Crystal, Symmetry, Method, Result
Ra2LuMoO6, Fm-3m, DFT (r2SCAN), unit-cell volume (40 atoms) 593.7 Å³; volume per atom 14.84 Å³
bct tin, I4/mmm, PET-OMAD-S (machine-learned potential), unit-cell volume 52.39 Å³; number of atoms in the cell 2; volume per atom 26.19 Å³
In4NSb2As, Pm, r²SCAN+D3(BJ)-ATM+SOC, unit-cell volume 216.8 Å³; number of formula units Z 1
MnTa3S6, Cmc21, r²SCAN+rVV10, unit-cell volume (40 atoms) 775.2 Å³
gallium sesquisulfide, R-3c, SevenNet-l3i5 (machine-learned potential), unit-cell volume (hexagonal axes) 564.3 Å³; number of formula units Z 6
In4N3P, Pm, DFT (r2SCAN), unit-cell volume 142.3 Å³; number of atoms in the cell 8
Hf2ZrTi3Sn3, Amm2, PET-MAD-S 1.6 (machine-learned potential), unit-cell volume (Z = 2) 372.6 Å³
Zr2CrZn3, R-3m, DFT-PBEsol, unit-cell volume (hexagonal axes) 285.4 Å³; number of formula units Z 3; volume per atom 15.85 Å³
zinc-blende BeSe, F-43m, DFT (LDA), unit-cell volume 132.1 Å³; number of atoms in the cell 8
SbP3, R3, hybrid DFT (HSE06), unit-cell volume (hexagonal axes) 271.8 Å³; number of formula units Z 3; volume per atom 22.65 Å³
ZrMo2O8, P-3m1, PET-OMAD-S+D3(BJ) (machine-learned potential), unit-cell volume 173.4 Å³; number of formula units Z 1
Mg2NiCd2Zn, F222, PET-OMat-S (machine-learned potential), unit-cell volume 881.9 Å³; number of formula units Z 8